Calculated properties

According to r²SCAN, Mg4Pd2AgAu [R-3m] has a Pd 4d electron count per atom (filled states) of 9.7, a Pd 4d-band center vs. EF (occupied states) of -3.00 eV, an Ag 4d electron count per atom (filled states) of 9.9, an Ag 4d-band center vs. EF (occupied states) of -5.48 eV, an Au 5d electron count per atom (filled states) of 9.8 and an Au 5d-band center vs. EF (occupied states) of -5.23 eV. According to r²SCAN+rVV10 with HSE06 band edges, hexagonal InGaO3(0001) deposited on tetragonal Bi2O2Se(112) has a ΔEv (InGaO3 relative to Bi2O2Se) of -1.96 eV. According to r²SCAN, dysprosium hexacyanocobaltate(III) [P6_3/mmc, #194] has a 1D u_rms(Dy) at 0 K of 0.033 Å, a 1D u_rms(Co) at 0 K of 0.038 Å, a 1D u_rms(C) at 0 K of 0.065 Å and a 1D u_rms(N) at 0 K of 0.081 Å. According to r²SCAN+rVV10, Pb2CdCl6 [Pnnm] has an energy above the ground-state hull of 62 meV/atom, a cohesive energy per atom of 3.10 eV atom⁻¹, a density ρ of 4.54 g/cm^3 and a DFT+SOC formation energy of -1.319 eV atom⁻¹. At the r²SCAN level, the Sc-Rh-Al compound ScRh2Al [Fm-3m, #225] shows a resistivity temperature coefficient α at room temperature of 0.39 % per K, a ρ(77 K) of 0.85 μΩ cm, a lowest 8 nm nanowire resistivity among the three axes at room temperature of 60 μΩ cm, a current-weighted electron mean free path at room temperature of 57 nm, a Drude relaxation time at room temperature of 85 fs and a κe (Wiedemann–Franz, 300 K) of 99 W/(m K). At the r²SCAN level, LaMgNiCd [Cmc21] shows a Cd 4d electron count per atom (filled states) of 9.9 and a Cd 4d-band center vs. EF (occupied states) of -8.82 eV. At the r²SCAN level, Cs2SiH4F2 [C2/m, #12] shows an average Cs Bader charge of 0.86 e, an average Si Bader charge of 3.01 e, an average H Bader charge of -0.73 e and an average F Bader charge of -0.91 e. According to r²SCAN+rVV10, amorphous Si49Y30Al21 oxynitride with 32% N (remark: a learned potential made the glass) has a density ρ of 3.66 g/cm^3. According to r²SCAN + SOC, the potassium sodium chromium oxide K2NaCrO4 [I-4, #82] has an anisotropy energy E_ani of 0.041 meV per magnetic atom. At the r²SCAN+rVV10 level, Ag2SiTe3 [Cc] shows a mean on-site interatomic force constant (IFC) for Ag of 53 N/m, a mean on-site interatomic force constant (IFC) for Si of 165 N/m and a mean on-site interatomic force constant (IFC) for Te of 117 N/m. According to r²SCAN, a dilute O solute on C's site in V12Al3C8 [P63/mcm] has an enthalpy of solution at saturation of 1.52 eV and a ΔV on adding the solute of -0.1 Å³ per solute atom. According to the study of a defect (r²SCAN, against HSE06's band edges), palladium replacing silver (Pd_{Ag}) in wurtz-stannite Ag2CdSiS4 has a mid-gap defect formation energy in the most favourable chemical-potential limit of 1.06 eV. According to r²SCAN, the yttrium aluminum titanium sulfide Y3AlTiS7 [P6_3, #173] has an energy above the ground-state hull of 29 meV/atom, a cohesive energy per atom of 5.46 eV atom⁻¹ and a density ρ of 3.77 g/cm^3. At the LDA level, the scandium silver selenide ScAgSe2 [R3m, #160] (+3% strain applied along the [0001] axis) shows a ΔE vs. the undeformed cell of 6.357 meV/atom and an applied uniaxial stress (σ > 0 for tension) of 3.107 GPa. According to r²SCAN+rVV10, Ba2AgP [R-3m] has a valence-band hole effective mass within the ab plane of 1.5 m₀ and a hole effective mass along the c axis of 1.8 m₀. According to PBEsol+D3, Sr2CaSbBr2Cl [P4/mmm, #123] has a B0 of 32 GPa. At the PET-MAD-S 1.6 (machine-learned potential) level, the Mg-Ru-Pd-Sn compound Mg3RuPd2Sn3 [P-62m, #189] (remark: without LO-TO splitting) shows a highest Γ-point phonon frequency of 258 cm-1. At the the Bethe-Salpeter equation (on r²SCAN's bands) level, dimorphite (tetraarsenic trisulfide) [Pnma, #62] shows a BSE binding energy of the lowest singlet exciton of 0.627 eV, an energy separation from S1 to the first bright excitonic state of 322 meV, an offset above S1 of the lowest singlet exciton that is not optically dark of 322 meV, a total oscillator strength density of the lowest-lying bright exciton of 0.14 per nm³, an oscillator strength f of the lowest-energy bright exciton, maximized over light polarization of 0.4 per nm³ and an energy of the lowest singlet exciton relative to the lowest triplet of 192.3 meV. According to MS1, WC-type ZrSe has an enthalpy of formation of -1.4 eV atom⁻¹. At the r²SCAN level, the sodium ruthenium lead oxide NaRuPb2O6 [R3, #146] (remark: without LO-TO splitting) shows a highest Γ-point phonon frequency of 604 cm-1. At the r²SCAN+rVV10 level, C12H12N10O10S2Zn [P-1] shows a C24 of 3.2 GPa, a C25 of -8.9 GPa, a C26 of 0.9 GPa, a C34 of 0.7 GPa, a C35 of 0.3 GPa and a C36 of 0.5 GPa. At the r²SCAN level, the Cu-Zn-Ga compound Cu6Zn8Ga [R-3, #148] shows a Fermi-level density of states of 0.32 per eV per atom. According to r²SCAN+rVV10 with HSE06 band edges, P63/m Si3N4(10-10) on I4mm BaSrTi2O6(100) [perovskite (110)] has a ΔEv (Si3N4 relative to BaSrTi2O6) of 1.29 eV and a ΔEc (Si3N4 relative to BaSrTi2O6) of 3.78 eV. According to HSE06, palladium(IV) oxide [R-3m, #166] has a calculated minimum direct band gap of 3.14 eV and a calculated band gap with SOC of 2.74 eV. According to PBEsol, CaMgPb2P4 [Ama2] has a DOS within ~0.4 eV of EF of 0.280 states/eV per atom and a total-energy difference E − E(ordered I-4) of 52.22 meV/atom. At the r²SCAN+rVV10 level, C16H16N2O3 [P-1, #2] shows a V/N of 8 Å^3/atom. According to r²SCAN+U+rVV10 shifted to the HSE06 gap, Rb2CrCl4F2 [Fmmm, #69] has a calculated absorption threshold measured from the band-gap energy of 0.86 eV, an energy at which direct absorption first reaches 10 per micrometre of 4.11 eV, a direct contribution to the absorption coefficient at 589 nm of 0.017 per μm and a photovoltaic efficiency limit of a 0.5 μm film from direct optical transitions of 6.6 %. According to r²SCAN, the titanium manganese arsenide TiMn2As4 [C2/m, #12] has an EFG tensor eigenvalue Vzz for Ti of -3.13 ×10²¹ V/m², a Ti quadrupolar asymmetry parameter ηQ of 0.42, a magnitude of CQ(Ti) of 18.7 MHz, a max. NQR freq. (Ti) of 3.94 MHz, an EFG tensor eigenvalue Vzz for Mn of -2.64 ×10²¹ V/m² and a Mn quadrupolar asymmetry parameter ηQ of 0.15. At the r²SCAN+rVV10 shifted to the HSE06 gap level, the sodium mercury aluminum chloride NaHgAlCl6 [C2, #5] shows a refractive index along the b axis at 589 nm of 1.63, a 589 nm refractive index for polarization 25° off the c-axis of 1.63 and a n(589 nm) at 35° from the a axis of 1.80. According to r²SCAN, Zr2Se2S [Immm, #71] has an EFG tensor eigenvalue Vzz for S of -3.11 ×10²¹ V/m², a S quadrupolar asymmetry parameter ηQ of 0.35, a magnitude of CQ(S) of 5.22 MHz and a max. NQR freq. (S) of 2.66 MHz. At the r²SCAN+rVV10 level, Sr6Te5Se [C2/m, #12] (temperature: 600 K) shows a median mean free path of heat carriers of 16 nm, a median group velocity of heat-carrying phonons of 1.8 km s⁻¹ and a median relaxation time of heat-carrying phonons of 8.3 ps. According to r²SCAN, the Sc-Hf-Zr compound ScHfZr14 [Amm2, #38] has a Fermi-level density of states of 0.97 per eV per atom.